First-principles data

Task: estimate the r²SCAN result for Mg₄AgAl [I422] (remark: elastically unstable).
Answer: density 3.12 g/cm³